DFT results

K2NaBP2 (C2/m) by HSE06 → conventional cell volume (Z = 4) 655.4 Å³
SmFeCo3B (P6/mmm) by PBE → conventional cell volume 153.0 Å³, number of atoms in the cell 12, volume per atom 12.75 Å³